First-principles data

Formula	Symmetry	Theory	Average plasma frequency ωp [eV]
Hf2Pb	I4/mmm	PBEsol, from the Fermi surface	3.88
LaBr	P63/mmc	r2SCAN+rVV10, from the Fermi surface	3.41
YCoGe2	Cmcm	r2SCAN, from the Fermi surface	4.62
TiTaSe4	P2/m	r2SCAN+D4, from the Fermi surface	3.42
PaRhGa2	Cmcm	r2SCAN, from the Fermi surface	1.78
Hf3AsSe3	P6_3/m	r2SCAN, from the Fermi surface	1.94
Na6SnSb	P-6m2	r2SCAN, from the Fermi surface	1.82
ZrGa	I41/amd	r2SCAN, from the Fermi surface	3.25
Ca3LaPd4N4	P4/mmm	r2SCAN+rVV10, from the Fermi surface	3.87
La2H5	I4_1/amd	r2SCAN+rVV10, from the Fermi surface	2.40
ThRhGa	P-62m	r2SCAN+rVV10, from the Fermi surface	3.29
YNiGe2	Cmcm	r2SCAN, from the Fermi surface	4.54